Simulation summary

Cs₅SbS₄Br₂ in Amm2 by r²SCAN+rVV10 => theoretical minimum vertical gap between the valence and conduction bands 2.81 eV, theoretical Eg^SOC 2.81 eV
Zn₃SeS₂ in Cc by HSE => theoretical minimum vertical gap between the valence and conduction bands 2.99 eV
Rb₅Au₃O₂ in Pbam by HSE => theoretical minimum vertical gap between the valence and conduction bands 1.99 eV, theoretical Eg^SOC 1.83 eV, theoretical smallest direct gap including spin–orbit coupling (SOC) 1.83 eV
perovskite KNiF3 in Pm-3m by GGA-PBEsol => theoretical minimum vertical gap between the valence and conduction bands 1.33 eV [measured: band gap 6.2 eV (cubic perovskite, approximate value)]
KNa₃Al₄Ge₄O₁₆ in P2₁ by r²SCAN => theoretical minimum vertical gap between the valence and conduction bands 4.62 eV
MnGaF₅ in Immm by r²SCAN+U => theoretical minimum vertical gap between the valence and conduction bands 3.74 eV
Mg₄HgCd₄S₉ in P3m1 by HSE => theoretical minimum vertical gap between the valence and conduction bands 1.73 eV
CdGe₂O₅ in P1̄ by HSE => theoretical minimum vertical gap between the valence and conduction bands 3.76 eV, theoretical Eg^SOC 3.61 eV
K₃CuSn₄ in Pmmn by HSE => theoretical minimum vertical gap between the valence and conduction bands 1.08 eV, calculated density 3.76 g cm⁻³, energy relative to competing phases -18 meV per atom
Rb₂TlCo₂F₇ in Imm2 by HSE => theoretical minimum vertical gap between the valence and conduction bands 5.12 eV, theoretical Eg^SOC 5.09 eV
CsSi3As3 in Pbam by r²SCAN+rVV10 => theoretical minimum vertical gap between the valence and conduction bands 1.49 eV
CsMnCmSe₃ in Cmcm by r²SCAN+rVV10 => theoretical minimum vertical gap between the valence and conduction bands 2.06 eV